Calculated properties

Calculations on Ir2TaAl (P4/mmm) with r2SCAN meta-GGA yield an energy above hull of 0.0 meV/atom, a cohesive energy of 7.35 eV/atom, a states at Fermi level of 0.38 per eV per atom, an unenhanced Sommerfeld coefficient of 3.64 mJ/(mol K²), a density of 16.83 g/cm³ and a formation energy with spin-orbit coupling of -0.887 eV/atom.